compound	symmetry	case	method	remark	result	observed
Si6C3SnGe2	#42	-	PBEsol	-	calculated energy gap 0.00 eV	-
MnIn2TiO6	#146	-	r2SCAN+U shifted to the HSE06 gap	-	index of refraction at 589 nm for light polarized perpendicular to the c-axis 2.26; refractive index at 589 nm for light polarized along c 2.18	-
SrLaO2(O2)	#8	neutral missing Sr atom (V_{Sr}), Sr-rich	r2SCAN	-	E_form 9.09 eV	-
WSe2(0001) [P63/mmc]/SrY2O4(100) [Pnma] heterointerface	-	-	r2SCAN+rVV10 with HSE06 band edges	-	VBO (WSe2 − SrY2O4) 0.0853 eV; CBO (WSe2 − SrY2O4) -3.80 eV	-
Ti2RuAl3	#194	-	r2SCAN	-	volume magnetization μ0M 0.079 T; spin polarization ratio at the Fermi level 52 %	-
hexagonal GeSb4Te7	#164	-	vdW-DF-cx	-	theoretical density 6.53 g/cm³; E_compound − E_competing phases -1 meV atom⁻¹	density 6.503 g/cm³ (trigonal, calculated from lattice parameters)
CuGeON	#26	-	r2SCAN	-	phonon free energy at 50 K 72 meV atom⁻¹; phonon free energy at 100 K 70 meV atom⁻¹; phonon free energy at 200 K 60 meV atom⁻¹; phonon free energy at 298 K 42 meV atom⁻¹; phonon free energy at 600 K -46 meV atom⁻¹; phonon free energy at 1000 K -217 meV atom⁻¹	-
Sr2YZrO6	P21/c	-	r2SCAN	-	shear modulus 58.7 GPa; Young's modulus (Y) 153 GPa; Poisson's ratio ν 0.30; theoretical density 5.06 g/cm³; bulk modulus B 127 GPa; universal anisotropic index 0.08	-
BiIn3Te4	I4/mmm	interstitial B	r2SCAN+rVV10	-	binding energy Eb of one inserted B atom -2.27 eV; V(host + one B atom) − V(host) 34.1 Å³; change in total magnetization of the cell upon insertion of one B atom 0.00 Bohr magnetons	-
La2Rh2CuGe3	Amm2	(010) surface, ending in La2Rh2CuGe3 over La2Rh2CuGe3	r2SCAN	-	WF 3.50 eV	-
LaCuP	#187	-	r2SCAN	-	real dielectric function ε1(633 nm) 9.2; optical dielectric constant (imaginary part, 633 nm) 15	-
KF(100) [Fm-3m]/BaTiO3(100) [P4mm] heterointerface	-	-	r2SCAN+rVV10 with HSE06 band edges	-	VBO (KF − BaTiO3) -3.08 eV; CBO (KF − BaTiO3) 2.04 eV	-
La-for-Si substitution at the graded interface of SiO2 with (001)-oriented Si	-	0.42×10¹⁴ per cm²	r2SCAN	a nearly equal site gives another shift; includes band bending; an idealized interface; this method failed its lab check	ΔV_dopant (electron energy, SiO2 − Si) -0.38 eV	-
R-3 Y6WO12(10-11) on C2/m Zn2V2O7(021)	-	-	r2SCAN+rVV10 with HSE06 band edges	-	VBO (Y6WO12 − Zn2V2O7) 0.52 eV; CBO (Y6WO12 − Zn2V2O7) 1.48 eV	-
Al2Sc3N5	#12	-	PBEsol	-	transverse elastic wave velocity in the polycrystal 6.169 km/s; Debye characteristic temperature from elastic data 938.9 K	-
Mg3Pd4In4	Immm	-	r2SCAN	-	minimum Pd–In interatomic distance 2.71 Å; minimum Mg–Pd interatomic distance 2.78 Å	-
Sr7CaPd2O12	#155	-	r2SCAN	-	electronic part of the relative permittivity (εel) 4.52; ionic part of the relative permittivity 9.32; refraction index 2.13; birefringence δ 0.062; sub-bandgap reflectance 0.130; clamped-ion polarisability 41.1 Å³ per formula unit	-
SrCa2PdN	#123	-	r2SCAN	-	real dielectric function ε1(633 nm) 8.1; optical dielectric constant (imaginary part, 633 nm) 9.8	-
RbNa2LiCl4	#63	-	HSE06	-	calculated energy gap 6.56 eV	-
CsHO	#36	-3% biaxial strain in the (001) plane	MACE-MPA-0 (machine-learned potential)	-	V/N 19.7 Å³/atom	-
Rb2AgVS4	Fddd	-	RPBE	-	heat of formation -0.96 eV atom⁻¹	-
Cs2NaTi3F12	#166	-	r2SCAN+U	-	energy separation between the spin-up and spin-down valence band maxima 4.59 eV; spin splitting between the conduction band edges 0.67 eV	-
defect chalcopyrite ZnAl2Te4	-	-	HSE06	-	calculated min. direct gap 2.53 eV; theoretical density 4.80 g/cm³; E_compound − E_competing phases -10 meV atom⁻¹	density 4.95 g/cm³ (defect chalcopyrite, structure uncertain)
Li3Mn2NpSe6	#12	-	r2SCAN	-	number of 3d electrons per manganese atom in filled states 5.3; occupied Mn 3d band center relative to the Fermi level -3.30 eV; number of 6d electrons per neptunium atom in filled states 2.4; number of 5f electrons per neptunium atom in filled states 4.0; occupied Np 5f band center relative to the Fermi level -1.18 eV; number of 4p electrons per selenium atom in filled states 4.8	-